tetragonal Ti5W3 (P4/mmm, No. 123) | r2SCAN+SOC | unit cell volume 131.1 Å³ | number of formula units Z 1